Simulation summary

glassy O-Ge (33.3 at.% Ge, balance O), Cl$_\text{i}$ defect, site-to-site average / HSE06 (remark: this method failed its lab check; a learned potential made the glass) / effective electron–electron correlation energy U (charge state 0): 0.06 eV
amorphous Sc2O3, H on O's site, mean over sites / HSE06 (remark: this method failed its lab check; a learned potential made the glass) / effective electron–electron correlation energy U (charge state 0): 0.02 eV